{"compound": "Gd16Ir4In4O", "space_group": "No. 216", "method": "DFT-r2SCAN", "n(In 5s) per atom summed over filled states": 1.1, "indium 5s band centre (filled states only, Fermi level at zero) [eV]": -5.71, "n(In 5p) per atom summed over filled states": 2.3, "indium 5p band centre (filled states only, Fermi level at zero) [eV]": -2.05, "n(O 2p) per atom summed over filled states": 4.9, "oxygen 2p band centre (filled states only, Fermi level at zero) [eV]": -5.52}
{"compound": "VCoNiZn", "space_group": "P4mm", "method": "DFT-r2SCAN", "n(V 3d) per atom summed over filled states": 4.0, "vanadium 3d band centre (filled states only, Fermi level at zero) [eV]": -2.24, "n(Co 3d) per atom summed over filled states": 7.9, "cobalt 3d band centre (filled states only, Fermi level at zero) [eV]": -2.34, "n(Ni 3d) per atom summed over filled states": 8.9, "nickel 3d band centre (filled states only, Fermi level at zero) [eV]": -2.33}
{"compound": "C10H8CuN2O6PV", "space_group": "No. 2", "method": "r2SCAN+rVV10", "n(N 2p) per atom summed over filled states": 3.5, "occupied N 2p band center relative to the valence band maximum [eV]": -5.02, "n(H 1s) per atom summed over filled states": 0.7, "occupied H 1s band center relative to the valence band maximum [eV]": -6.13, "n(Cu 3d) per atom summed over filled states": 9.2, "occupied Cu 3d band center relative to the valence band maximum [eV]": -2.04}
{"compound": "C12H12CoN10O2", "space_group": "No. 14", "method": "r2SCAN+rVV10", "n(N 2p) per atom summed over filled states": 3.2, "occupied N 2p band center relative to the valence band maximum [eV]": -4.78, "n(H 1s) per atom summed over filled states": 0.6, "occupied H 1s band center relative to the valence band maximum [eV]": -6.93}